Computed values

cubic PoO2 [Fm-3m], F_O by HSE => (1+/0) charge transition level above the VBM 2.58 eV, (1+/0) charge transition level below the CBM 0.00 eV
tetragonal AgZn2InS4 [I-42m], V_Ag by r²SCAN with HSE06 band edges => (0/1-) charge transition level above the VBM 0.12 eV, (0/1-) charge transition level below the CBM 2.06 eV
hexagonal YInO3 [P63cm], O_i by r²SCAN with HSE06 band edges => (1-/2-) charge transition level above the VBM 2.19 eV, (1-/2-) charge transition level below the CBM 1.38 eV
trigonal Ca3SeS2 [P-3m1], F_S by HSE => (1+/0) charge transition level above the VBM 3.06 eV, (1+/0) charge transition level below the CBM 0.05 eV
monoclinic Cu2CdGeSeS3 [Cm], F_S, site 2a: 0.89 0 0.75 by DD-RSH-CAM => (1+/1-) charge transition level above the VBM 1.38 eV, (1+/1-) charge transition level below the CBM 0.49 eV
orthorhombic Cd2ZnS3 [Imm2], Ni_Zn by r²SCAN with HSE06 band edges => (1+/0) charge transition level above the VBM 0.31 eV, (1+/0) charge transition level below the CBM 2.06 eV, (0/1-) charge transition level above the VBM 2.21 eV, (0/1-) charge transition level below the CBM 0.16 eV
tetragonal AgCuCdSiS4 [I-4], F_S by DD-RSH-CAM => (1+/0) charge transition level above the VBM 2.24 eV, (1+/0) charge transition level below the CBM 0.48 eV, (0/1-) charge transition level above the VBM 2.56 eV, (0/1-) charge transition level below the CBM 0.16 eV
monoclinic ErMoO4F [P21/c], H_i by HSE (remark: 4f levels left out) => (1+/0) charge transition level above the VBM 3.62 eV, (1+/0) charge transition level below the CBM 1.62 eV
Na14Cd2O9 [P-3], Cd on Na's site, site 6g at 0.04 0.36 0.09 by r²SCAN with HSE06 band edges => (1+/0) charge transition level above the VBM 2.79 eV, (1+/0) charge transition level below the CBM 0.09 eV
alpha-quartz SiO2 [P3221], P on Si's site next to a vacancy of O by HSE (remark: P_Si–v_O(+3) may not be converged; the host may rearrange around P_Si–v_O(+2)) => (3+/2+) charge transition level above the VBM 0.98 eV, (3+/2+) charge transition level below the CBM 6.81 eV
trigonal Sr2Zn2O2SeS [P3m1], La_Sr, site 1a: 0 0 0 by HSE => (1+/0) charge transition level above the VBM 3.07 eV, (1+/0) charge transition level below the CBM 0.03 eV
orthorhombic ordered Sn0.75Ge0.25O2 [Immm], Al_Sn, 4f site at (0.25, 0.5, 0) by HSE (remark: further charges may be stable) => (1+/1-) charge transition level above the VBM 0.79 eV, (1+/1-) charge transition level below the CBM 2.10 eV
chalcopyrite CuGaTe2 [I-42d], Si on Ga's site by HSE (remark: further charges may be stable) => (1+/1-) charge transition level above the VBM 1.11 eV, (1+/1-) charge transition level below the CBM 0.28 eV
baddeleyite (ZrO2), Bi_Zr by DD-RSH-CAM => (1+/1-) charge transition level above the VBM 2.45 eV, (1+/1-) charge transition level below the CBM 3.82 eV
hexagonal La2O3, V_La–V_O complex by HSE => (1-/2-) charge transition level above the VBM 4.43 eV, (1-/2-) charge transition level below the CBM 0.87 eV, (2-/3-) charge transition level above the VBM 4.95 eV, (2-/3-) charge transition level below the CBM 0.36 eV
InSiTe3 [C2/m], I on Te's site, site 4i at 0.25 0 0.26 by DD-RSH-CAM (remark: further charges may be stable) => (1+/0) charge transition level above the VBM 1.19 eV, (1+/0) charge transition level below the CBM 0.03 eV
sulvanite-type Cu3TaS4 [P-43m], Cu_i by DD-RSH-CAM => (1+/0) charge transition level above the VBM 2.76 eV, (1+/0) charge transition level below the CBM 0.84 eV, (0/1-) charge transition level above the VBM 3.34 eV, (0/1-) charge transition level below the CBM 0.26 eV
monoclinic CdZn2S3 [Cc], Al_Zn, site 4a: 0.0 0.42 0.0 by HSE => (1+/0) charge transition level above the VBM 2.79 eV, (1+/0) charge transition level below the CBM 0.03 eV
CaO, F_O by r²SCAN with HSE06 band edges (remark: further charges may be stable) => (1+/0) charge transition level above the VBM 5.27 eV, (1+/0) charge transition level below the CBM 0.04 eV
triclinic Sc11Nb3O24 [P1], Nb_i by HSE (remark: further charges may be stable) => (5+/4+) charge transition level above the VBM 2.94 eV, (5+/4+) charge transition level below the CBM 1.86 eV, (4+/3+) charge transition level above the VBM 3.25 eV, (4+/3+) charge transition level below the CBM 1.55 eV, (3+/2+) charge transition level above the VBM 3.71 eV, (3+/2+) charge transition level below the CBM 1.09 eV
Na2CaZrSi2O7F2 [P21/c], O vacancy, site 4e at 0.13 0.52 0.23 by HSE (remark: further charges may be stable) => (2+/0) charge transition level above the VBM 3.75 eV, (2+/0) charge transition level below the CBM 2.98 eV
orthorhombic Mg2HgS3 [Fdd2], S_Hg by HSE (remark: further charges may be stable) => (2+/1+) charge transition level above the VBM 0.28 eV, (2+/1+) charge transition level below the CBM 2.46 eV, (1+/0) charge transition level above the VBM 0.98 eV, (1+/0) charge transition level below the CBM 1.77 eV, (0/2-) charge transition level above the VBM 2.02 eV, (0/2-) charge transition level below the CBM 0.73 eV
cubic ordered Mg0.125Zn0.875Se [F-43m], H_i by HSE => (1+/1-) charge transition level above the VBM 1.71 eV, (1+/1-) charge transition level below the CBM 0.78 eV
hexagonal AcCl3 [P63/m], Cu_i by r²SCAN+rVV10 with HSE06 band edges (remark: further charges may be stable) => (2+/1+) charge transition level above the VBM 1.22 eV, (2+/1+) charge transition level below the CBM 5.15 eV, (1+/1-) charge transition level above the VBM 5.46 eV, (1+/1-) charge transition level below the CBM 0.91 eV
1T-HfS2, W_Hf by r²SCAN+rVV10 with HSE06 band edges => (1+/0) charge transition level above the VBM 0.82 eV, (1+/0) charge transition level below the CBM 1.04 eV, (0/1-) charge transition level above the VBM 1.13 eV, (0/1-) charge transition level below the CBM 0.73 eV
Hf18.18La18.18O63.64 glass, Ag_i, avg. over sites by HSE (remark: this method failed its lab check; a learned potential made the glass) => (2+/1+) charge transition level above the VBM 0.86 eV, (2+/1+) charge transition level below the CBM 4.48 eV, (1+/0) charge transition level above the VBM 4.18 eV, (1+/0) charge transition level below the CBM 1.16 eV
trigonal BaNbSbO6 [P-31c], K_Ba by DD-RSH-CAM => (1+/0) charge transition level above the VBM 1.65 eV, (1+/0) charge transition level below the CBM 4.29 eV, (0/1-) charge transition level above the VBM 1.84 eV, (0/1-) charge transition level below the CBM 4.10 eV
orthorhombic PtSnTe [Pca21], F_Te by r²SCAN with HSE06 band edges (remark: further charges may be stable) => (1+/0) charge transition level above the VBM 0.16 eV, (1+/0) charge transition level below the CBM 0.01 eV
open-framework Si (Si24) [Cmcm], interstitial Si by HSE => (1+/0) charge transition level above the VBM 0.43 eV, (1+/0) charge transition level below the CBM 0.61 eV
rhombohedral K3Ag3As2 [R-3m], V_Ag by r²SCAN+rVV10 with HSE06 band edges => (0/1-) charge transition level above the VBM 0.77 eV, (0/1-) charge transition level below the CBM 0.87 eV
monoclinic Ag2Al2SeS3 [C2], vanadium-on-aluminum substitution by DD-RSH-CAM => (1+/0) charge transition level above the VBM 0.18 eV, (1+/0) charge transition level below the CBM 3.39 eV, (0/1-) charge transition level above the VBM 2.33 eV, (0/1-) charge transition level below the CBM 1.24 eV
monoclinic WO3 [P21/c], Y_W by HSE => (2+/1+) charge transition level above the VBM 0.74 eV, (2+/1+) charge transition level below the CBM 2.32 eV, (1+/0) charge transition level above the VBM 0.88 eV, (1+/0) charge transition level below the CBM 2.19 eV